First-principles data

formula & space group & system & functional & result & lab value \\
\hline
Pt$_{3}$SeTe$_{5}$ & R3, No. 146 & - & r2SCAN+D3(BJ) & lowest optical phonon at the zone centre (negative if imaginary) 86.01 cm⁻¹ & - \\
P$_{2}$Sc$_{3}$Se & Immm, No. 71 & - & MACE-MPA-0 (machine-learned potential) & lowest optical phonon at the zone centre (negative if imaginary) 108.2 cm⁻¹ & - \\
CdSSbSc & R3m, No. 160 & - & PBEsol & lowest optical phonon at the zone centre (negative if imaginary) 25.87 cm⁻¹ & - \\
C$_{6}$Nb$_{2}$Si$_{3}$Ta & P3m1, No. 156 & - & PBEsol & lowest optical phonon at the zone centre (negative if imaginary) 46.03 cm⁻¹; resistivity from phonons at 300 K (in the basal plane) 74.02 μΩ cm; resistivity from phonons at 300 K (along c) 378.3 μΩ cm; electron-phonon coupling constant λ 0.547; electrons' mean free path at 300 K 2.833 nm & - \\
O$_{5}$Ta$_{2}$ & C2/m, No. 12 & +1% (100) biaxial strain & r2SCAN & lowest optical phonon at the zone centre (negative if imaginary) 101.6 cm⁻¹; mean electronic relative permittivity 3.515; long-wavelength refractive index (mean over directions) 1.875 & unstrained O5Ta2 (phase not stated): electronic permittivity 4.84 (from refractive index squared), refractive index 2.28 (at 400 nm) \\
CaCd$_{2}$K$_{2}$Te$_{4}$ & C2/m, No. 12 & - & PBEsol & lowest optical phonon at the zone centre (negative if imaginary) 39.31 cm⁻¹ & - \\
AlPdRh$_{2}$ & P4/mmm, No. 123 & keeping the Rh$_{2}$CuAl lattice & MACE-MPA-0 (machine-learned potential) & lowest optical phonon at the zone centre (negative if imaginary) -36.93 cm⁻¹ & - \\
Ag$_{3}$Ni$_{2}$ & R$\bar{3}$m, No. 166 & - & r2SCAN & lowest optical phonon at the zone centre (negative if imaginary) 50.00 cm⁻¹ & - \\